DFT results

monoclinic RbLaW2O8 (C2/m, #12) was studied in DFT-HSE06, where its electronic permittivity equals 3.67, its refractive index equals 1.92, its birefringence equals 0.057, its reflectance below the gap equals 0.099 and its electronic polarisability equals 19.8 Å³ per formula unit.
Neutral Nb on the W site in orthorhombic Nb2WSi6 (C222, #21) (36-atom cell, from the pure elements) was studied in DFT-HSE06 (remark: doubtful: it includes the strain energy of another functional's geometry), where its formation energy equals -0.98 eV.
Within r2SCAN+rVV10 with HSE06 band edges, the orthorhombic perovskite NaMgF3(010)/TiO2(101) (I41/amd) heterointerface, lattice match 3 is found to have a valence offset (film less substrate) of -2.23 eV and a conduction offset (film less substrate) of 3.79 eV.
Within DFT-HSE06, P on C's site next to interstitial C in C (Fd-3m) (remark: P_C–C_i(0) is lower with its parts further apart; the host may rearrange around P_C–C_i(-1)) is found to have a metastable transition level above valence band (0/-1) of 2.08 eV and a metastable transition level below conduction band (0/-1) of 3.23 eV.
Within r2SCAN with HSE06 band edges, a H interstitial defect in cubic Bi3Ga5O12 (Ia-3d, #230) (in the growth that favours it most) is found to have a formation energy with Fermi level at valence band top (charge +1) of -1.33 eV and a formation energy with Fermi level at valence band top (charge -1) of 4.96 eV.
Electrons in orthorhombic SnS (Cmc21, #36) was studied in HSE06+SOC, where its Seebeck coefficient at 300 K (doping 1e+18 per cm³) equals -379 μV/K, its Seebeck coefficient at 300 K (doping 1e+19 per cm³) equals -194 μV/K, its Seebeck coefficient at 300 K (doping 1e+20 per cm³) equals -85 μV/K and its Seebeck coefficient at 300 K (doping 1e+21 per cm³) equals -42 μV/K.
Within PET-OMat-S (machine-learned potential), cubic Co4CuSe8 (F-43m, #216) is found to have a volume of 19.0 Å³/atom.
A pair made of a H interstitial defect and an O-site vacancy in hexagonal La2O3 was studied in PBE0 (remark: the atom fills the vacancy), where its transition level above valence band (+3/+1) equals 2.70 eV and its transition level above valence band (+1/-2) equals 5.21 eV.
Within DFT-r2SCAN, monoclinic NaNbS6 (Cc, #9) (at 300 K) is found to have a cubic forces at classical thermal displacements percent of harmonic of 17, a four phonon percent of heat carrying phonons scattering of 17 and a tunnelling percent of conductivity of 15.
monoclinic Y2CrN4 (P21/m, #11) was studied in r2SCAN+SOC, where its undoped Seebeck coefficient (best conducting, 900 K) equals 198 μV/K, its undoped Seebeck coefficient (second, 900 K) equals -446 μV/K and its undoped Seebeck coefficient (third, 900 K) equals -156 μV/K.
Within SCAN, Mg4ZnO5 (Immm) (-1% biaxial strain in the (010) plane) is found to have a calculated band gap of 4.14 eV.
MgPtNiIn (F-43m) was studied in PET-OMat-S (machine-learned potential), where its formation energy equals -0.44 eV/atom.
Li on Mg's site in Bi2MgO4 (C2/m) was studied in r2SCAN with HSE06 band edges, where its transition level above valence band (0/-1) equals 0.59 eV and its transition level below conduction band (0/-1) equals 2.64 eV.
Within HSE06+SOC, the interface of AlxGa1−xSb (x = 0.75) with InxGa1−xAs (x = 0.875), coherently strained to (001)-oriented Al0.6875Ga0.3125Sb is found to have an electron barrier from the first layer into the second of -1.438 eV, a hole barrier from the first layer into the second of 0.178 eV, a calculated first layer's gap of 1.411 eV and a calculated second layer's gap of 0.151 eV.
Within DFT-HSE06, tetragonal MnPd2Pt (P4/mmm, #123) is found to have a lowest optical phonon at the zone centre (negative if imaginary) of 130.3 cm⁻¹.
monoclinic Ca5GaCl5 (C2/m, #12) was studied in DFT-HSE06, where its calculated band gap equals 1.02 eV.
Within r2SCAN+rVV10, a CuAu-type NbIr(110)/cubic Ca(100) junction is found to have a work of separation of 2.36 J/m², a shortest distance across of 2.75 Å and a contact potential of 1.87 eV.
triclinic Zn3Ga2Al2 (P-1, #2) was studied in DFT-r2SCAN, where its volume equals 16.9 Å³/atom.
Within r2SCAN+rVV10, tetragonal La4SnTe3 (I4/mmm, #139) is found to have a density of 6.41 g/cm³, an energy above competing phases of -3 meV/atom, a cohesive energy of 5.16 eV/atom and a states at Fermi level of 0.45 per eV per atom.
Within r2SCAN+rVV10, orthorhombic TaI2Br3 (Pmmn, #59) is found to have an electrons per atom (filled shells, Ta 5d) of 3.5, an electrons per atom (filled shells, I 5p) of 5.1, a band centre from the valence band top (filled shells, I 5p) of -1.45 eV, an electrons per atom (filled shells, Br 4p) of 5.3 and a band centre from the valence band top (filled shells, Br 4p) of -2.03 eV.
tetragonal BiGa2Te4 (I4/m, #87) was studied in r2SCAN+rVV10, where its energy above hull equals 82 meV/atom, its cohesive energy equals 2.93 eV/atom, its density equals 6.26 g/cm³ and its formation energy with spin-orbit coupling equals -0.257 eV/atom.
Within r2SCAN+rVV10, a cubic ScSe(100)/tetragonal CuAl2(101) junction is found to have a work of separation of 1.23 J/m², a shortest distance across of 2.60 Å and a contact potential of -1.66 eV.
Within band alignment in G0W0 (on r2SCAN's bands), the (10-10) surface plane of hexagonal KBa2PCl2 (P63mc, #186) (remark: about 0.9 eV less on a face of like energy) is found to have a surface ionisation energy by G0W0 of 4.17 eV and a surface electron affinity by G0W0 at the most stable face of 1.43 eV.
Within DFT-PBEsol, triclinic Cu3As2O8 (P-1, #2) (-2.25% uniaxial strain along [100]) (remark: not the ground state) is found to have a density of states within about 0.4 eV of the Fermi level of 0.273 states/eV per atom, a spin polarisation near the Fermi level of 11.83 %, a largest spin moment on one atom of 0.521 μB, an energy relative to the unstrained cell of 1.445 meV/atom and a uniaxial stress, positive in tension of -1.633 GPa.
Heusler Co2TiSn (Fm-3m) (double counting: fixed, bands: r2scan, kelvin: 600) was studied in r2SCAN+DMFT at 600 K with a fixed double counting, paramagnetic, where its paramagnet's gap by DMFT equals 0.0 eV, its paramagnet's largest lasting local moment along one axis by DMFT equals 0.46 μB and its largest instantaneous local moment along one axis by DMFT equals 1.56 μB.
monoclinic Au2HgSnTeSe3 (Cm, #8) was studied in DFT-r2SCAN, where its formation energy equals -0.15 eV/atom.
Within r2SCAN+SOC, orthorhombic ScGe3 (Cmcm, #63) is found to have a density of states within about 0.2 eV of the Fermi level of 0.321 states/eV per atom.
amorphous Si oxynitride with 30% N was studied in r2SCAN+rVV10 (remark: a learned potential made the glass; the cells have voids), where its harmonic heat capacity (100 K) equals 0.223 J/(g K), its harmonic heat capacity (150 K) equals 0.375 J/(g K), its harmonic heat capacity (200 K) equals 0.507 J/(g K), its harmonic heat capacity (250 K) equals 0.621 J/(g K), its harmonic heat capacity (300 K) equals 0.717 J/(g K) and its harmonic heat capacity (400 K) equals 0.865 J/(g K).
orthorhombic CsFe2S3 (Cmcm, #63) (at 600 K) was studied in r2SCAN+rVV10, where its cubic forces at classical thermal displacements percent of harmonic equals 29, its four phonon percent of heat carrying phonons scattering equals 21 and its tunnelling percent of conductivity equals 11.
Within HSE06+SOC, holes in Cu9SbAs2S12 (I-42m) is found to have a Seebeck coefficient at 300 K (doping 1e+18 per cm³) of 580 μV/K, a Seebeck coefficient at 300 K (doping 1e+19 per cm³) of 383 μV/K, a Seebeck coefficient at 300 K (doping 1e+20 per cm³) of 192 μV/K and a Seebeck coefficient at 300 K (doping 1e+21 per cm³) of 39 μV/K.
rhombohedral ScCoNi2Ga4 (R-3m, #166) was studied in DFT-r2SCAN, where its field gradient's asymmetry (Ni) equals 0.00, its quadrupole coupling size (Ni) equals 2.23 MHz and its highest NQR line (Ni) equals 1.12 MHz.
trigonal SrCaZn2Ge2 (P-3m1, #164) was studied in DFT-r2SCAN, where its highest NQR line (Ge) equals 1.16 MHz.